DFT results

r2SCAN+rVV10 gives amorphous (GeO<sub>2</sub>)<sub>0.59</sub>(TiO<sub>2</sub>)<sub>0.41</sub> (remark: a learned potential made the glass) a density of 3.846 g/cm^3, an elastic modulus (E) of 67.462 GPa, an average coordination number of the cations of 4.586, a mean bond length ⟨d⟩ of 1.812 Å and a formation energy per atom of -2.345 eV per atom.
r2SCAN predicts that AlB2-type MgB2 (P6/mmm) has a density of 2.66 g/cm^3, an energy relative to competing phases of -29 meV atom⁻¹, a cohesion energy of 4.88 eV per atom and a D(E<sub>F</sub>) of 0.22 per eV per atom. In the lab, it shows a density of 2.57 g/cm³ (hexagonal, 298 K) and a cohesive energy of 323.3 kcal/mol, or 4.673 eV per atom (derived from formation enthalpy at 298 K).
HSE06 gives orthorhombic HoAlO<sub>3</sub> a density of 7.94 g/cm^3 and an energy relative to competing phases of 4 meV atom⁻¹.
r2SCAN+rVV10 gives O8 Sb2 W1 (Cmcm, orthorhombic) a density of 6.18 g/cm^3 and a cohesion energy of 5.02 eV per atom.
r2SCAN gives CoNi9 (Cmcm) a density of 9.18 g/cm^3, an energy relative to competing phases of 40 meV atom⁻¹, a cohesion energy of 4.63 eV per atom and a D(E<sub>F</sub>) of 1.09 per eV per atom.
r2SCAN predicts that Fe1 Lu1 O6 Sr2 (Fm-3m, cubic) ((001) in-plane biaxial strain of -1%) (remark: not the ground state) has a density of 6.667 g/cm^3, an average nearest-neighbor distance of 2.059 Å, a minimum first-shell coordination distance d<sub>min</sub> of Lu of 2.118 Å, a longest Lu–neighbour distance in the first coordination sphere of 2.145 Å and an ε<sub>⊥</sub> (normal to the (001) plane) of 0.569 %.
r2SCAN predicts that calcite-type AlBO3 (R-3c) has a density of 3.60 g/cm^3, an energy relative to competing phases of 2 meV atom⁻¹ and a cohesion energy of 6.62 eV per atom.
r2SCAN+rVV10 predicts that Ba1 Na1 Sb1 (P-62m, hexagonal) has a density of 4.47 g/cm^3, an energy relative to competing phases of -80 meV atom⁻¹ and a cohesion energy of 3.12 eV per atom.
r2SCAN+rVV10 gives amorphous Sn63Ga22Zn15 oxide (remark: a learned potential made the glass) a density of 6.264 g/cm^3, an elastic modulus (E) of 121.824 GPa, an average coordination number of the cations of 5.470, a mean bond length ⟨d⟩ of 2.030 Å and a formation energy per atom of -1.777 eV per atom.
r2SCAN+rVV10 gives As2 P6 Sr5 (C2/m, monoclinic) a density of 3.78 g/cm^3, an energy relative to competing phases of 14 meV atom⁻¹ and a cohesion energy of 3.92 eV per atom.
r2SCAN gives O9 Si4 Sr1 (Pbcm, orthorhombic) a density of 2.92 g/cm^3, an energy relative to competing phases of 40 meV atom⁻¹ and a cohesion energy of 6.33 eV per atom.
r2SCAN gives LaCuSnSeS2 (Cmcm) a density of 5.24 g/cm^3.
r2SCAN+U predicts that F4 Fe1 Na1 (P2<sub>1</sub>/c, monoclinic) (remark: elastically unstable) has a density of 3.35 g/cm^3. In the lab, it shows a density of 3.28 g/cm³ (NaNbO2F2 type, single crystal, measured density).
r2SCAN+rVV10 gives Ge1 S4 Sr3 (Pmn2<sub>1</sub>, orthorhombic) a density of 3.65 g/cm^3.
r2SCAN+rVV10 gives B6 Ga1 Mg1 (Cmce, orthorhombic) a density of 3.48 g/cm^3, an energy relative to competing phases of 131 meV atom⁻¹ and a cohesion energy of 5.35 eV per atom.
r2SCAN+rVV10 predicts that amorphous Ge<sub>31</sub>Si<sub>22</sub>Te<sub>30</sub>Se<sub>17</sub> (remark: a learned potential made the glass) has a density of 4.49 g/cm^3.
r2SCAN predicts that Th3Ge5 (P-62m) has a density of 9.42 g/cm^3, an energy relative to competing phases of 56 meV atom⁻¹, a cohesion energy of 5.33 eV per atom and a D(E<sub>F</sub>) of 0.61 per eV per atom.
r2SCAN gives Cd3 Hg1 S1 Te4 Zn1 (Cm, monoclinic) a density of 6.001 g/cm^3, an average nearest-neighbor distance of 2.649 Å, a cell length a of 14.83 Å, a lattice constant b of 4.487 Å, a c lattice constant of 10.94 Å and a conventional-cell β of 119.4 deg.
r2SCAN+rVV10 gives amorphous In<sub>20</sub>Ge<sub>10</sub>As<sub>6</sub>Se<sub>64</sub> (remark: a learned potential made the glass) a density of 4.94 g/cm^3.
r2SCAN+rVV10 predicts that Al1 Rh1 S3 (R3c, rhombohedral) has a density of 4.51 g/cm^3 and a cohesion energy of 4.68 eV per atom.
r2SCAN predicts that amorphous Ni88P12 (remark: a learned potential made the glass; some cells are partly ordered) has a density of 8.55 g/cm^3.
r2SCAN+rVV10 predicts that amorphous Ge48Si12Se40 (remark: a learned potential made the glass) has a density of 4.576 g/cm^3, an elastic modulus (E) of 44.600 GPa, an average CN of 3.203, a mean bond length ⟨d⟩ of 2.445 Å and a formation energy per atom of -0.080 eV per atom.
r2SCAN gives Al1 Ge1 Mn6 (P4/mmm, tetragonal) (spin-paired calculation) a density of 8.02 g/cm^3, a cohesion energy of 3.03 eV per atom and a D(E<sub>F</sub>) of 1.549 per eV per atom.
r2SCAN gives C3 Ca1 Pd5 (P-1, triclinic) a density of 8.10 g/cm^3, an energy relative to competing phases of 61 meV atom⁻¹, a cohesion energy of 5.24 eV per atom and a D(E<sub>F</sub>) of 0.58 per eV per atom.
r2SCAN+U gives Mo1 O5 V1 (Cc, monoclinic) a density of 3.78 g/cm^3 and an energy relative to competing phases of 44 meV atom⁻¹.
r2SCAN gives Ir2 Sm5 Tl1 (I4/mcm, tetragonal) (spin-paired calculation) a density of 10.29 g/cm^3 and a D(E<sub>F</sub>) of 1.053 per eV per atom.
r2SCAN gives In1 O12 Y7 (P1, triclinic) (spin-paired calculation) a density of 5.22 g/cm^3 and a cohesion energy of 6.83 eV per atom.
r2SCAN gives As4 Fe4 Zr5 (R3m, rhombohedral) a density of 7.20 g/cm^3, an energy relative to competing phases of 419 meV atom⁻¹, a cohesion energy of 4.96 eV per atom and a D(E<sub>F</sub>) of 0.56 per eV per atom.
r2SCAN gives B6 Cu1 Si1 (Cmce, orthorhombic) a density of 3.65 g/cm^3, an energy relative to competing phases of 53 meV atom⁻¹ and a cohesion energy of 5.67 eV per atom.
r2SCAN gives O3 Pb2 (Pmn2<sub>1</sub>, orthorhombic) a density of 10.5 g/cm^3. Experiment gives O3 Pb2 (monoclinic, P21/c) a density of 10.05 g/cm³.
r2SCAN gives Nb2 Pd1 Sn2 (I4/mmm, tetragonal) a density of 9.32 g/cm^3, an energy relative to competing phases of 137 meV atom⁻¹, a cohesion energy of 4.89 eV per atom and a D(E<sub>F</sub>) of 0.58 per eV per atom.
r2SCAN+rVV10 predicts that amorphous Ga<sub>17</sub>Ge<sub>26</sub>As<sub>26</sub>Se<sub>31</sub> (remark: a learned potential made the glass) has a density of 4.91 g/cm^3.